Calculated properties

CuCdAlSe3 in Cm | r²SCAN+D3(BJ)-ATM | conventional cell volume: 282.2 Å³ | number of formula units Z: 2 | volume per atom: 23.52 Å³
CsBaI3 in Pnma | DFT (PBEsol) (remark: doubtful: a label or description may not fit the structure that was computed) | conventional cell volume (20 atoms): 963.4 Å³ | volume per atom: 48.17 Å³
GeHf5N8 in F-43m | WC | conventional cell volume: 705.7 Å³ | number of atoms in the cell: 56
hexagonal U3O8 | rVV10+U (remark: doubtful) | conventional cell volume (11 atoms): 176.8 Å³
CdCu4S5 in R3m | DFT (PBEsol) | conventional cell volume (hexagonal axes): 546.1 Å³ | number of atoms in the cell: 30
TiSb2O6 in P3 | r²SCAN+rVV10 | conventional cell volume: 117.2 Å³ | number of formula units Z: 1 | volume per atom: 13.02 Å³
Zr3Co in Cmcm | r2SCAN meta-GGA | conventional cell volume (Z = 4): 318.9 Å³
PbZnTe2 in R3m | DFT (PBEsol) | conventional cell volume (hexagonal axes, 12 atoms): 426.1 Å³
KNaBeF4 in P63 | DFT (PBEsol) | conventional cell volume: 215.1 Å³ | number of atoms in the cell: 14 | volume per atom: 15.36 Å³
graphite (C) in P63/mmc | rev-vdW-DF2 | conventional cell volume: 34.82 Å³ | number of atoms in the cell: 4
TlSbSeTe in R3m | PET-OMAD-S (machine-learned potential) | conventional cell volume (hexagonal axes, Z = 3): 358.1 Å³
TeO3 in C2/c | r2SCAN meta-GGA | conventional cell volume: 441.9 Å³ | number of formula units Z: 8 | volume per atom: 13.81 Å³
Ba4AgAu3 in Pm | r2SCAN meta-GGA | conventional cell volume: 272.6 Å³ | number of formula units Z: 1
Ba2Sr2SnGeS8 in Pm | PET-OMAD-S+D3(BJ) (machine-learned potential) | conventional cell volume: 353.9 Å³ | number of atoms in the cell: 14
PNTe in Cmcm | r²SCAN+rVV10 | conventional cell volume: 293.5 Å³ | number of atoms in the cell: 12
SrPbO2 in Pmc21 | DFT-LDA | conventional cell volume: 133.7 Å³ | number of formula units Z: 2
PtNi3 in Cmmm | PET-OMat-S (machine-learned potential) | conventional cell volume: 97.50 Å³ | number of atoms in the cell: 8
MoPt2-type VPt2 in Immm | HSE06+D3 | conventional cell volume (6 atoms): 83.46 Å³
ZnAl4P4S in R3m | r²SCAN+SOC | conventional cell volume (hexagonal axes): 611.3 Å³ | number of formula units Z: 3
Mg3Y2Zr in P4/mmm | DFT (PBEsol) | conventional cell volume: 147.7 Å³ | number of formula units Z: 1
ferroelectric Sn2P2S6 | r2SCAN meta-GGA | conventional cell volume: 493.6 Å³ | number of atoms in the cell: 20 | volume per atom: 24.68 Å³
MnPt5 in C2/m | PET-OMat-S (machine-learned potential) (remark: not the ground state) | conventional cell volume: 183.4 Å³ | number of atoms in the cell: 12
Ti4Co5Ni in P4/mmm | MACE-MPA-0 (machine-learned potential) | conventional cell volume: 127.3 Å³ | number of atoms in the cell: 10
Ta2W2Re in I4mm | PET-OMAD-S (machine-learned potential) | conventional cell volume (Z = 2): 161.5 Å³
MnS in I-4m2 | DFT-LDA | conventional cell volume (4 atoms): 74.45 Å³
Hg5Cd5Te2S8 in P-4 | r²SCAN+rVV10 | conventional cell volume: 1076 Å³ | number of formula units Z: 2
Zn4SSe3 in Cm | SevenNet-0 (machine-learned potential) | conventional cell volume: 364.0 Å³ | number of atoms in the cell: 16
HfSSe in P3m1 | r²SCAN+rVV10 | conventional cell volume (3 atoms): 71.19 Å³
Cd2SeTe in P4/nmm | r2SCAN meta-GGA | conventional cell volume: 205.6 Å³ | number of atoms in the cell: 8
GdNi2Al in P63/mmc | r2SCAN meta-GGA | conventional cell volume: 134.3 Å³ | number of formula units Z: 2
Zn2LiGaSe4 in Amm2 | r2SCAN meta-GGA | conventional cell volume (Z = 2): 366.7 Å³ | volume per atom: 22.92 Å³
MgCdSe2 in P3m1 | DFT-LDA | conventional cell volume: 104.7 Å³ | number of atoms in the cell: 4